TlFe₃(SO₄)₂(OH)₆ [R3̄m] by HSE06 hybrid DFT => largest absolute integrated magnetization in any Fe atomic sphere 4.09 Bohr magnetons
thallium manganese chloride (TlMnCl₃) [Pnma] by HSE06 hybrid DFT => largest absolute integrated magnetization in any Mn atomic sphere 4.45 Bohr magnetons [experiment: TlMnCl3 (phase not stated): ordered moment 4.7 μB (for Mn, 77 K)]
YScI₄ [P2/m] by HSE06 hybrid DFT => largest absolute integrated magnetization in any Sc atomic sphere 0.66 Bohr magnetons
Cu₂TiF₈ [C2/m] by HSE06 hybrid DFT => largest absolute integrated magnetization in any Cu atomic sphere 0.82 Bohr magnetons
Th2S3-type titanium(III) oxide by HSE06 hybrid DFT => largest absolute integrated magnetization in any Ti atomic sphere 0.49 Bohr magnetons
Ba₅V₅O₁₄ [P1] by HSE06 hybrid DFT => largest absolute integrated magnetization in any V atomic sphere 1.46 Bohr magnetons
Sr₂VMoO₆ [P4/mmm] by HSE06 hybrid DFT => largest absolute integrated magnetization in any Mo atomic sphere 0.84 Bohr magnetons, largest absolute integrated magnetization in any V atomic sphere 0.82 Bohr magnetons
RbPtF₆ [P1̄] by HSE06 hybrid DFT => largest absolute integrated magnetization in any Pt atomic sphere 0.44 Bohr magnetons, largest absolute integrated magnetization in any F atomic sphere 0.10 Bohr magnetons
MnGaIrO₆ [C2/c] by HSE06 hybrid DFT => largest absolute integrated magnetization in any Mn atomic sphere 3.34 Bohr magnetons, largest absolute integrated magnetization in any Ir atomic sphere 1.02 Bohr magnetons, largest absolute integrated magnetization in any O atomic sphere 0.32 Bohr magnetons
Ba₂Cu₃O₄I₂ [I4/mmm] by HSE06 hybrid DFT => largest absolute integrated magnetization in any Cu atomic sphere 0.72 Bohr magnetons
PbNiSi₂O₆ [C2/c] by HSE06 hybrid DFT => largest absolute integrated magnetization in any Ni atomic sphere 1.75 Bohr magnetons
Tl₂MnCrF₆ [I4/mmm] by HSE06 hybrid DFT => largest absolute integrated magnetization in any Mn atomic sphere 4.22 Bohr magnetons, largest absolute integrated magnetization in any Cr atomic sphere 3.14 Bohr magnetons
Cs₃SrMn₂F₉ [P3̄m1] by HSE06 hybrid DFT => largest absolute integrated magnetization in any Mn atomic sphere 4.28 Bohr magnetons
CoSiF6·6H2O [P-1] by HSE06 hybrid DFT => largest absolute integrated magnetization in any Co atomic sphere 2.66 Bohr magnetons
Li₂MnV(PO₄)₂ [P2₁/m] by HSE06 hybrid DFT => largest absolute integrated magnetization in any Mn atomic sphere 4.25 Bohr magnetons, largest absolute integrated magnetization in any V atomic sphere 2.28 Bohr magnetons
K2Zr7Cl18 [P-1] by HSE06 hybrid DFT => largest absolute integrated magnetization in any Zr atomic sphere 0.18 Bohr magnetons